Calculated properties

At the SevenNet-0 (machine-learned potential) level, Pb2CdWO6 [Imm2] shows a cell volume of 312.2 Å³ and a number of atoms in the cell of 20. At the BEEF-vdW level, Ni2AgAl5 [Imm2, orthorhombic] shows a volume of the unit cell of 231.9 Å³ and a number of atoms in the cell of 16. At the r2SCAN+rVV10 level, NaCa2ScSb2N6 [C2/m, monoclinic] shows a cell volume V of 301.2 Å³, a number of formula units Z of 2 and a volume per atom of 12.55 Å³. According to PBEsol, Pb8S5SeTe2 [P2/m, monoclinic] has a volume of the unit cell of 444.0 Å³, a number of formula units Z of 1 and a volume per atom of 27.75 Å³. At the PET-OMAD-S (machine-learned potential) level, MgAg2Al [Fm-3m, cubic] shows a conventional cell volume of 266.4 Å³ and a number of atoms in the cell of 16. According to PBEsol, Na3OBr [Pm-3m] has a volume of the conventional unit cell of 94.13 Å³ and a number of formula units Z of 1. At the r2SCAN level, TiMoGe2Si2 [F222, orthorhombic] shows a unit-cell volume of 349.4 Å³ and a number of formula units Z of 4. According to r2SCAN+rVV10, SnOF2 [C2/c, monoclinic] has a cell volume of 210.1 Å³ and a number of atoms in the cell of 16. According to MACE-MPA-0 (machine-learned potential), La2CoNiTe6 [R-3, rhombohedral] has a unit cell volume (hexagonal axes) of 793.9 Å³ and a number of formula units Z of 3. At the r2SCAN+D3(BJ)-ATM+SOC level, TaW2Mo [Immm, orthorhombic] shows a volume of the unit cell of 129.3 Å³ and a number of atoms in the cell of 8. According to r2SCAN, pyrite-type MgSe2 has a cell volume (Z = 4) of 270.2 Å³ and a volume per atom of 22.51 Å³. According to r2SCAN, Ca5Sb3As [P63/mcm, hexagonal] has a unit cell volume of 528.5 Å³ and a number of formula units Z of 2. According to PBEsol, YBr3 [Pm-3m, cubic] has a unit-cell volume (4 atoms) of 167.3 Å³. According to LDA, Ga2S3 [Imm2, orthorhombic] has a volume of the conventional unit cell (10 atoms) of 203.7 Å³ and a volume per atom of 20.37 Å³. According to PBE, κ-carbide Fe3AlC (remark: doubtful) has a cell volume V (Z = 1) of 52.86 Å³. At the r2SCAN+rVV10 level, YLu5Ru4Ni2 [I4/mmm] shows a unit cell volume (24 atoms) of 431.0 Å³.